Computed values

TlCdMoF₆ (space group No. 163) was studied in r2SCAN+U, where its unit cell volume equals 337.5 Å³ and its number of atoms in the cell equals 18.